{"formula": "monoclinic Ni3AuIn5Sn3 intermetallic", "sg": "Cm, #8", "xc": "r²SCAN", "mean distance d_avg of the 8 nearest atoms from the Ni site [angstrom]": 2.688}